| crystal | symmetry | functional | remark | total magnetization [μB per formula unit] |
|---|---|---|---|---|
| WCo2Ni | I-4m2 | HSE12s | another spin order may be lower | 3.51 |
| AuS2V | P63/mmc, hexagonal | GGA-PBE | - | 0.00 |
| FeGeNi6 | P4/mmm, tetragonal | v2-sregTM | - | 5.76 |
| Hf4C2S | R-3m | r²SCAN | - | 0.33 |
| Cs2F6LiSc | Fm-3m, cubic | r²SCAN | - | 0.00 |
| AsCd3Cr8InS12Se3 | P1, triclinic | r²SCAN | - | 24.00 |
| Cl6Mo2Te6W3 | P31m, trigonal | r²SCAN+rVV10 | - | 0.00 |
| Ba3Fe2RuO9 | P-3m1 | r²SCAN+U | - | 2.00 |
| pyrochlore Ho2O7V2 | - | r²SCAN | 4f moments left out | 2.00 |
| CoMoC2O4N2H8 | P21/c | r²SCAN | the magnetic order is undecided | 3.00 |
| CaN2Th | R-3m, rhombohedral | r²SCAN | - | 0.00 |
| In8O28Si7Sn | Cm, monoclinic | r²SCANh | - | 0.00 |
| MnP5Sc3Ti | P3m1, trigonal | r²SCAN+rVV10 | the magnetic order is undecided | 0.00 |
| AgAs3Ca2Ni2O12 | C2/c, monoclinic | r²SCAN+U | - | 0.00 |
| MnNbO6Pb2 | P1, triclinic | PBE+U | - | 0.00 |
| AsCa23Ge4O32 | P1, triclinic | HSE | the magnetic order is undecided | 1.00 |
| Hf2WO7 | P-1 | r²SCAN | - | 0.00 |
| B4WZr | P6/mmm, hexagonal | r²SCAN | - | 0.00 |
| Br8Fe2Pt | C2/m, monoclinic | r²SCAN+U+rVV10 | - | 0.00 |
| CrS4Ti | P2/m, monoclinic | rev-vdW-DF2 | - | 2.12 |
| AsVZr | I4/mmm, tetragonal | r²SCAN | - | 0.00 |
| Fe5Ge | Cmmm, orthorhombic | SCAN+rVV10 | - | 12.99 |
| B2 FeV | - | HSE | doubtful | 0.89 |
| Al27As18Cu8Se18Tl | P-4m2, tetragonal | HSEsol | - | 0.00 |